{"formula": "SrPbLaFeO6", "sg": "P21", "xc": "r2SCAN+U", "unit-cell volume [Å³]": 269.8, "number of atoms in the cell": 20}